First-principles data

According to DFT (r2SCAN), ZnInAlS4 (I-4) has an electronic dielectric constant of 5.12, an ε_ion of 3.27, an index of refraction of 2.26, a refractive index anisotropy (Δn) of 0.030, a below-gap reflectance of 0.150 and an electronic part of the polarisability (αel) of 21.7 Å³ per formula unit.
According to SevenNet-l3i5 (machine-learned potential), LaRuCo2 (R3m) has an isotropic shear modulus μ (Hill approximation) of 22.91 GPa, an isotropic Young's modulus in the Voigt–Reuss–Hill (VRH) scheme of 64.12 GPa, a stiffness matrix element C11 of 176.9 GPa, a stiffness matrix element C12 of 85.45 GPa, a stiffness matrix element C13 of 74.82 GPa and a stiffness matrix element C33 of 139.3 GPa.